Computed values

Cu6Mn9O20 (Cm); Meep, on r2SCAN+U with the gap of HSE06; wire-grid PER at 193 nm 22.4 dB; wire-grid transmission for the passed polarisation at 193 nm 33 %